Computed values

Formula; Space group; Functional; Unit-cell volume (40 atoms) [Å³]
Be2InSi2N5; Pna21; r2SCAN; 381.2